First-principles data

tetragonal SrHgSiS$_{4}$ (space group I-4, #82) / r2SCAN+rVV10 / unit-cell volume (Z = 2) 329.1 Å³